First-principles data

formula & space group & method & result \\
\hline
B$_{2}$K$_{2}$NpO$_{6}$ & No. 166 & r²SCAN shifted to the HSE06 gap & refractive index at 589 nm (across c) 1.75; refractive index at 589 nm (along c) 1.66 \\
K3Na3MnCl8 & R-3m & r²SCAN+U+rVV10 shifted to the HSE06 gap & refractive index at 589 nm (across c) 1.60; refractive index at 589 nm (along c) 1.61 \\
Co$_{2}$K$_{3}$O$_{4}$ & No. 15 & r²SCAN+U shifted to the HSE06 gap & refractive index at 589 nm (along b) 1.81; refractive index at 589 nm (at 6° from a) 1.93; refractive index at 589 nm (nearly perpendicular to the ab plane) 2.22 \\
HfSnO4 & I41md & r²SCAN shifted to the HSE06 gap & refractive index at 589 nm (across c) 1.98; refractive index at 589 nm (along c) 2.08 \\
Ag$_{2}$PuS$_{6}$Sc$_{2}$ & No. 12 & r²SCAN shifted to the HSE06 gap & refractive index at 589 nm (nearly perpendicular to the ab plane) 2.87; refractive index at 589 nm (at 44° from a) 3.15; refractive index at 589 nm (at 44° from b) 3.18 \\
BaLa$_{2}$O$_{8}$Te & No. 2 & r²SCAN shifted to the HSE06 gap & refractive index at 589 nm (at 31° from a) 1.77; refractive index at 589 nm (at 15° from c) 1.80; refractive index at 589 nm (at 42° from b) 1.83 \\
Ag$_{2}$CdGeS$_{4}$ & No. 33 & r²SCAN shifted to the HSE06 gap & refractive index at 589 nm (along a) 2.70; refractive index at 589 nm (along b) 2.72; refractive index at 589 nm (along c) 2.75 \\
C$_{22}$H$_{18}$Cr$_{2}$HgO$_{10}$ & No. 2 & r²SCAN+rVV10 shifted to the HSE06 gap & refractive index at 589 nm (at 34° from b) 1.88; refractive index at 589 nm (at 23° from a) 1.97; refractive index at 589 nm (at 27° from c) 2.23 \\
F$_{13}$K$_{5}$Zr$_{2}$ & No. 12 & r²SCAN shifted to the HSE06 gap & refractive index at 589 nm (nearly perpendicular to the ab plane) 1.43; refractive index at 589 nm (at 6° from a) 1.44; refractive index at 589 nm (along b) 1.45 \\
Br$_{10}$Ca$_{3}$Rb$_{4}$ & No. 139 & r²SCAN+rVV10 shifted to the HSE06 gap & refractive index at 589 nm (across c) 1.71; refractive index at 589 nm (along c) 1.72 \\
As$_{4}$Au$_{2}$Ba & No. 70 & r²SCAN+rVV10 shifted to the HSE06 gap & refractive index at 589 nm (along a) 5.19; refractive index at 589 nm (along b) 5.03; refractive index at 589 nm (along c) 4.33 \\
CeCs$_{2}$F$_{12}$Pd$_{3}$ & No. 166 & r²SCAN shifted to the HSE06 gap & refractive index at 589 nm (across c) 1.81; refractive index at 589 nm (along c) 1.58 \\
BaCsF$_{6}$In & No. 74 & r²SCAN shifted to the HSE06 gap & refractive index at 589 nm (along a) 1.46; refractive index at 589 nm (along b) 1.48; refractive index at 589 nm (along c) 1.47 \\
OPuSe & No. 129 & r²SCAN shifted to the HSE06 gap & refractive index at 589 nm (across c) 2.83; refractive index at 589 nm (along c) 3.34 \\
Li5Co3O8 & C2/m & r²SCAN+U shifted to the HSE06 gap & refractive index at 589 nm (at 37° from c) 2.42; refractive index at 589 nm (along b) 2.75; refractive index at 589 nm (at 18° from a) 3.09 \\
CeHgRbSe$_{3}$ & No. 63 & r²SCAN+rVV10 shifted to the HSE06 gap & refractive index at 589 nm (along a) 2.37; refractive index at 589 nm (along b) 2.26; refractive index at 589 nm (along c) 2.42 \\
Hf$_{2}$K$_{2}$O$_{5}$ & No. 52 & r²SCAN shifted to the HSE06 gap & refractive index at 589 nm (along a) 1.88; refractive index at 589 nm (along b) 1.85; refractive index at 589 nm (along c) 1.85 \\
InTe$_{2}$Y & No. 38 & r²SCAN+rVV10 shifted to the HSE06 gap & refractive index at 589 nm (along a) 1.96; refractive index at 589 nm (along b) 3.38; refractive index at 589 nm (along c) 4.65 \\
B$_{2}$Ba$_{2}$CuO$_{6}$ & No. 12 & r²SCAN shifted to the HSE06 gap & refractive index at 589 nm (at 27° from a) 1.75; refractive index at 589 nm (at 52° from c) 1.77; refractive index at 589 nm (along b) 1.99 \\
Sc$_{3}$Te$_{6}$Y & No. 11 & r²SCAN+rVV10 shifted to the HSE06 gap & refractive index at 589 nm (along b) 3.98; refractive index at 589 nm (at 47° from a) 4.06; refractive index at 589 nm (at 27° from c) 4.59 \\
Ag3SeF & R3 & r²SCAN shifted to the HSE06 gap & refractive index at 589 nm (across c) 2.87; refractive index at 589 nm (along c) 2.99 \\
Au$_{2}$ClORb$_{5}$ & No. 71 & r²SCAN+rVV10 shifted to the HSE06 gap & refractive index at 589 nm (along a) 1.90; refractive index at 589 nm (along b) 2.00; refractive index at 589 nm (along c) 2.07 \\
Nd$_{2}$O$_{13}$Te$_{2}$W$_{2}$ & No. 2 & r²SCAN shifted to the HSE06 gap & refractive index at 589 nm (at 46° from a) 2.11; refractive index at 589 nm (at 41° from c) 2.15; refractive index at 589 nm (at 44° from a) 2.20 \\
UI2F & R3m & r²SCAN+rVV10 shifted to the HSE06 gap & refractive index at 589 nm (across c) 2.44; refractive index at 589 nm (along c) 2.24 \\
Br$_{6}$Li$_{2}$PbSr & No. 146 & r²SCAN+rVV10 shifted to the HSE06 gap & refractive index at 589 nm (across c) 2.02; refractive index at 589 nm (along c) 1.97 \\
In6TeO12 & R-3 & r²SCAN shifted to the HSE06 gap & refractive index at 589 nm (across c) 2.05; refractive index at 589 nm (along c) 2.04 \\
BaGeTe2 & C2/c & r²SCAN+rVV10 shifted to the HSE06 gap & refractive index at 589 nm (along b) 3.22; refractive index at 589 nm (at 18° from a) 3.41; refractive index at 589 nm (at 13° from c) 4.09 \\
H$_{7}$K$_{3}$Ru & No. 42 & r²SCAN shifted to the HSE06 gap & refractive index at 589 nm (along a) 1.81; refractive index at 589 nm (along b) 1.83; refractive index at 589 nm (along c) 1.80 \\
RbTl3U2S6 & C2/m & r²SCAN+rVV10 shifted to the HSE06 gap & refractive index at 589 nm (at 13° from c) 2.57; refractive index at 589 nm (at 25° from a) 2.71; refractive index at 589 nm (along b) 2.71 \\
I$_{6}$SSn$_{4}$ & No. 12 & r²SCAN+rVV10 shifted to the HSE06 gap & refractive index at 589 nm (at 42° from c) 3.12; refractive index at 589 nm (at 38° from a) 3.16; refractive index at 589 nm (along b) 3.34 \\
Ca$_{2}$GaO$_{4}$Rb & No. 63 & r²SCAN shifted to the HSE06 gap & refractive index at 589 nm (along a) 1.80; refractive index at 589 nm (along b) 1.79; refractive index at 589 nm (along c) 1.79 \\
FrO$_{4}$Rb & No. 12 & r²SCAN shifted to the HSE06 gap & refractive index at 589 nm (along b) 1.72; refractive index at 589 nm (at 50° from c) 1.89; refractive index at 589 nm (at 24° from a) 2.34 \\